{"formula": "GePb7Sn4", "sg": "Cm", "xc": "GGA-PBEsol", "cell volume V [Å³]": 898.1, "number of formula units Z": 2}
{"formula": "LaMg8Sb6", "sg": "R-3", "xc": "r2SCAN+rVV10", "conventional cell volume (hexagonal axes) [Å³]": 1227, "number of atoms in the cell": 45}
{"formula": "AgLa2Tb", "sg": "I4/mmm", "xc": "MACE-MPA-0 (machine-learned potential)", "cell volume V (16 atoms) [Å³]": 493.6}
{"formula": "CdHg2SeTe2", "sg": "P3m1", "xc": "PBE0", "cell volume V (Z = 1) [Å³]": 199.4}
{"formula": "MgO2Zn", "sg": "P3m1", "xc": "GGA-PBEsol", "cell volume [Å³]": 47.42, "number of formula units Z": 1, "volume per atom [Å³]": 11.86}
{"formula": "Ba3MgN2O", "sg": "P4/mmm", "xc": "SevenNet-0 (machine-learned potential)", "cell volume V [Å³]": 165.3, "number of formula units Z": 1}
{"formula": "SeTeZn2", "sg": "P3m1", "xc": "Stillinger-Weber (force field)", "volume of the conventional unit cell [Å³]": 102.6, "number of atoms in the cell": 4, "volume per atom [Å³]": 25.64}
{"formula": "Al7P6As", "sg": "Cm", "xc": "PET-MAD-S 1.6 (machine-learned potential)", "unit-cell volume [Å³]": 583.6, "number of atoms in the cell": 28}
{"formula": "ZnCr2O4", "sg": "Fd-3m", "xc": "r²SCAN", "unit-cell volume (56 atoms) [Å³]": 576.2, "volume per atom [Å³]": 10.29}
{"formula": "KY2MnO5", "sg": "Immm", "xc": "HISS", "cell volume [Å³]": 239.0, "number of atoms in the cell": 18}
{"formula": "CuHg2InS3Te", "sg": "P1", "xc": "HSE", "unit cell volume (8 atoms) [Å³]": 205.6, "volume per atom [Å³]": 25.70}
{"formula": "Ti2MnPt2CuIn2", "sg": "P-4m2", "xc": "HSEsol", "remark": "doubtful: the cell isn't fully relaxed", "unit-cell volume (Z = 1) [Å³]": 126.6}
{"formula": "InMgN3Zr", "sg": "Pm", "xc": "r²SCAN", "unit cell volume (72 atoms) [Å³]": 923.0, "volume per atom [Å³]": 12.82}
{"formula": "HgMg4O5", "sg": "R-3m", "xc": "r²SCAN", "cell volume (hexagonal axes, 60 atoms) [Å³]": 642.6, "volume per atom [Å³]": 10.71}
{"formula": "Mg2HfRh3", "sg": "P-3m1", "xc": "r²SCAN", "unit cell volume (6 atoms) [Å³]": 92.82}
{"formula": "Ni7Si", "sg": "Fm-3m", "xc": "SevenNet-l3i5 (machine-learned potential)", "cell volume V [Å³]": 344.1, "number of atoms in the cell": 32, "volume per atom [Å³]": 10.75}
{"formula": "AsFLiN", "sg": "R3m", "xc": "PBE+D3(BJ)", "unit cell volume (hexagonal axes, 12 atoms) [Å³]": 145.8}
{"formula": "NiCu3", "sg": "Pmmm", "xc": "MACE-MPA-0 (machine-learned potential)", "unit cell volume [Å³]": 46.80, "number of atoms in the cell": 4}
{"formula": "CsErSe3Zn", "sg": "Cmcm", "xc": "r²SCAN", "unit cell volume [Å³]": 721.0, "number of atoms in the cell": 24, "volume per atom [Å³]": 30.04}
{"formula": "BaCaHf2O6", "sg": "P4/mmm", "xc": "GGA-PBE", "unit-cell volume (10 atoms) [Å³]": 142.9}
{"formula": "MgMo2O8Pb", "sg": "I-4", "xc": "HSE", "cell volume V [Å³]": 314.4, "number of formula units Z": 2, "volume per atom [Å³]": 13.10}
{"formula": "As2Nb3P2Ta", "sg": "Cm", "xc": "r²SCAN", "unit cell volume [Å³]": 267.2, "number of formula units Z": 2}
{"formula": "CuPt-ordered As2GaIn", "xc": "PBE+D3(BJ)", "unit cell volume (hexagonal axes, 12 atoms) [Å³]": 314.8}
{"formula": "D019 GeMn3", "xc": "GGA-PBEsol", "unit cell volume (8 atoms) [Å³]": 91.91}